First-principles data

CaPt<sub>4</sub>Tl [F-43m] by DFT-r2SCAN → unscreened plasma frequency 3.84 eV, root mean square (RMS) electron velocity on the Fermi surface 6.02 ×10⁵ m/s, resistivity–mean free path product (ρλ) 20.5 ×10⁻¹⁶ Ω m²
RbNdP<sub>4</sub>O<sub>12</sub> [C2/c], neutral vacancy on the neodymium sublattice, Nd-rich limit by DFT-r2SCAN → unrelaxed E<sub>form</sub> 18.97 eV, change in total magnetization ΔM (4f moments not counted) 1 μB